Simulation summary

SrCa5Te6 (C2/m), at 300 K by r²SCAN+rVV10 => cutoff frequency for 50% of the phonon heat transport 44 cm⁻¹, cutoff frequency for 90% of the phonon heat transport 85 cm⁻¹
monoclinic C12H14CuN4O5 (C2) by r²SCAN+rVV10 => shear modulus G 9.1 GPa, Young modulus 24.8 GPa, negative ratio of transverse to axial strain 0.36, mass per unit volume 1.81 g/cm3, bulk modulus 27.8 GPa, universal anisotropy 2.5